Formula & Symmetry & Theory & Magnitude of the valence-band spin splitting [meV] & k-linear spin-splitting coefficient of the valence band [eV Å] & Spin-splitting energy ΔE (CB) [meV] & CB spin-splitting coefficient α [eV Å] \\
\hline
BrClPd & P2$_1$/c, No. 14 & r2SCAN with spin–orbit coupling & 0.00 & 0.00 & 0.00 & 0.00 \\